compound  space group  functional  result
NbW3Al4  Pm  hybrid DFT (HSE06)  unit cell volume (Z = 1) 124.7 Å³; volume per atom 15.58 Å³
PbTiO3  R-3  r2SCANh  unit cell volume (hexagonal axes) 495.3 Å³; number of atoms in the cell 30; volume per atom 16.51 Å³
Ga2V2O7  C2/c  r2SCAN+U  cell volume V 524.5 Å³; number of formula units Z 4
Cu3Au-type PaIr3  -  DFT (PBE)  volume of the unit cell 68.08 Å³; number of formula units Z 1
InHfS2  R-3m  r2SCAN+rVV10  cell volume V (hexagonal axes) 278.8 Å³; number of atoms in the cell 12; volume per atom 23.23 Å³
CoAgAl2  P-3m1  PET-OMat-S (machine-learned potential)  volume of the unit cell 58.03 Å³; number of formula units Z 1
ScHfZnSn  P4mm  rev-vdW-DF2  volume of the conventional unit cell (Z = 1) 79.66 Å³; volume per atom 19.92 Å³
BaZr5TlN  Pmmn  DFT (PBEsol)  conventional cell volume (16 atoms) 388.6 Å³; volume per atom 24.29 Å³
LiCa2IBr2ClF  P-1  r2SCAN+rVV10  volume of the conventional unit cell (Z = 2) 484.3 Å³
α-iron orthosilicate  -  optB86b-vdW  unit cell volume 298.2 Å³; number of formula units Z 4; volume per atom 10.65 Å³
magnesium cyanamide (MgCN2)  R-3m  DFT (r2SCAN)  cell volume V (hexagonal axes) 129.7 Å³; number of formula units Z 3
PdZrO3  C2  DFT (r2SCAN)  cell volume (Z = 32) 1931 Å³